DFT results

When Al4Fe5Ti (space group P4/mmm, No. 123) is calculated with DFT (r2SCAN), the log moment slope with log volume is 2.62 and the hydrostatic bulk modulus is 137 GPa.

When Al11RhY (space group C2/m, No. 12) is calculated with DFT (r2SCAN), the states at the Fermi level is 0.39 per eV per atom.

When Zn4PdZr (space group P6/mmm, No. 191) is calculated with DFT (r2SCAN), the absorption of a small sphere in water (400 to 700 nm) is 18 μm²/μm³ and the absorption of a small sphere in water (700 to 1350 nm) is 6.8 μm²/μm³.

When ordered MgS0.8Te0.2 (space group I-4m2, No. 119) is calculated with DFT (r2SCAN), the hole mass (harmonic mean over directions) is 0.631 m_e, the shear modulus (Hill average) is 18.73 GPa, the Young's modulus (Hill average) is 50.37 GPa, the elastic constant C11 is 87.80 GPa and the elastic constant C12 is 30.59 GPa.